Computed values

| Formula | Symmetry | Theory | Largest Pockels coefficient [pm/V] | Largest n3r [pm/V] | Largest n3r over the permittivity along the field [pm/V] |
|---|---|---|---|---|---|
| MgHg$_{2}$Se$_{2}$S | Cmc2$_{1}$ | r²SCAN and r²SCAN+rVV10 | 11.8 | 230 | 14.6 |
| ordered MgTe$_{0.8}$S$_{0.2}$ | P3m1 | r²SCAN and r²SCAN+rVV10 | 0.94 | 10.1 | 1.29 |